We ran r2SCAN meta-GGA on wurtz-stannite CdLi2GeO4 and found that its computed band gap of the nonpolar reference structure is 1.99 eV.